- Fe₃CoPd₂Ni₆ (#99), (110) in-plane biaxial strain of +1.5%, no out-of-plane cell relaxation: HSE06 net magnetic moment 1.46 μB per atom
- LaNbPt₂Sn₂ (#31): r²SCAN bulk over shear modulus 2.35, longitudinal sound speed 4.17 km/s, transverse sound speed 2.17 km/s, mean sound speed 2.43 km/s, Debye temperature 253 K, minimum lattice thermal conductivity 0.58 W/(m K)
- Ra₂LaBiO₆ (#148): r²SCAN distance to the next valence band 0.00 eV
- Ca2CeN2 (R-3m): r2SCAN+rVV10 reflectance (450 nm) 26 %, reflectance (550 nm) 23 %, reflectance (633 nm) 19 %, reflectance (650 nm) 18 %
- W₂MoS₄Te₂ (#8), ultrathin sheet, 2 monolayers: r2SCAN+rVV10 (remark: doubtful) surface ionization energy 3.87 eV
- PtAsO₄ (#109): r²SCAN reflectance (450 nm) 19 %, reflectance (550 nm) 36 %, reflectance (633 nm) 33 %, reflectance (650 nm) 32 %
- Ti₂Ta₄C₃As₃ (#15): r²SCAN band centre from the Fermi level (filled shells, As 4s) -12.01 eV, electrons per atom (filled shells, As 4p) 3.7, band centre from the Fermi level (filled shells, As 4p) -4.08 eV
- Pb₂B₂O₅ (#1), native O interstitial: HSE06 transition level above valence band (0/-2) 1.81 eV, transition level below conduction band (0/-2) 1.95 eV
- Cu5FeRh6O13 (P-6m2): r2SCAN+U density 6.84 g/cm³, energy above competing phases 18 meV/atom
- La₃MnAlS₇ (#173): r2SCAN and HSE06 static dielectric constant 18.4
- SrB₂H₆ (#160): r2SCAN+rVV10 distance to the next valence band 0.78 eV
- Zr₃AlC (#221): HISS theoretical band gap 0.00 eV
- SrCaMnGaO₅ (#5), for T = 600 K: r2SCAN+U lattice thermal conductivity within one 100 nm grain (a) 1.8 W/(m K), lattice thermal conductivity within one 100 nm grain (b) 2.1 W/(m K), lattice thermal conductivity within one 100 nm grain (c) 2.0 W/(m K)
- BaNiIrGe2 (I-4m2): r²SCAN formation energy -0.57 eV per atom
- ThCr2Si2-type SrCo2Si2 (I4/mmm): HSE06 formation energy -0.32 eV per atom
- zircon (ZrSiO₄), Na substituting for Si, 1 out of 6: DD-RSH-CAM theoretical gap between filled and empty levels 0.000 eV, net spin moment of the cell 3 μB, largest spin moment on one atom 1.009 μB
- TcAl₄ (#8): r²SCAN resistivity times mean free path along worst axis 45.8 ×10⁻¹⁶ Ω m²
- Sr₂Al₄PoTe₇ (#5): r2SCAN+rVV10 volume 33.4 Å³ per atom
- InP(100) surface (#136), 17.9 Å slab: HSE12s (remark: doubtful: it includes the strain energy of another functional's geometry) surface energy 0.46 J/m² [expt.: InP (F-43m): surface energy 0.86 J/m² (single crystal, (110) face, indentation bend fracture)]
- Cs₂K (#139): r2SCAN+rVV10 volume 102.7 Å³ per atom
- Co3N (P6322): PBEsol volume 9.2 Å³ per atom
- Y2CoIr4P3 (P-4m2): r²SCAN states at Fermi level with spin-orbit coupling 0.39 per eV per atom, cohesive energy with spin-orbit coupling 5.81 eV/atom
- KLiIBr (#156): r2SCAN+rVV10 hole mass (in the ab plane) 2.5 m_e, hole mass (along c) 4.2 m_e
- Ca₂PaN₃ (#71): r²SCAN energy above hull 20 meV/atom, cohesive energy 5.81 eV/atom, density 6.44 g/cm³, formation energy with spin-orbit coupling -1.673 eV/atom